We ran PET-MAD-S 1.6 (machine-learned potential) on CsRbCdZnF6 (F-43m, cubic) and found that its incompressibility is 70 GPa.

When Ti2PdSn (I4/mmm, tetragonal) is calculated with r2SCAN, the mean-field critical temperature is 441 K, the Curie–Weiss temperature is 441 K and the bandwidth of the spin-wave dispersion is 566 meV.

When HfSn2S4Se2 (C2/m) is calculated with LDA (remark: doubtful: it includes the strain energy of another functional's geometry), the heat of formation is -0.80 eV/atom.

We ran r2SCAN+SOC on holes in BaScSe2F (P4/mmm) and found that its thermopower at 600 K for a doping level of 1e+18 cm⁻³ is 527 μV/K, its thermopower at 600 K for a doping level of 1e+19 cm⁻³ is 332 μV/K, its thermopower at 600 K for a doping level of 1e+20 cm⁻³ is 164 μV/K and its thermopower at 600 K for a doping level of 1e+21 cm⁻³ is 90 μV/K.

We ran r2SCAN+rVV10 on cubic RuSi(110) grown on orthorhombic BaTiO3(010) and found that its work of separation per unit area is 1.41 J m⁻², its minimum atom–atom distance between film and substrate is 1.65 Å and its potential step due to the interface dipole is 1.40 eV.

We ran r2SCAN+rVV10 with HSE06 band edges on the fcc Ag(100)/cubic CsAu(110) contact, fit 2 (remark: this method failed a lab check: a barrier's change between two metals on one substrate) and found that its Schottky barrier to the conduction band is -0.0627 eV and its Schottky barrier to the valence band is 1.13 eV.

We ran r2SCAN+rVV10 on CdAl4As4Se (R3m, rhombohedral) and found that its rigidity modulus is 36 GPa and its E-modulus is 93 GPa.

We ran r2SCAN on Ba2Pd6SnP (R-3m, rhombohedral) and found that its number of 5p electrons per barium atom in filled states is 6.0, its DOS-weighted average of E − EF over occupied Ba 5p states is -13.83 eV, its number of 4d electrons per palladium atom in filled states is 9.4, its DOS-weighted average of E − EF over occupied Pd 4d states is -2.96 eV, its number of 5s electrons per tin atom in filled states is 1.4 and its DOS-weighted average of E − EF over occupied Sn 5s states is -8.31 eV.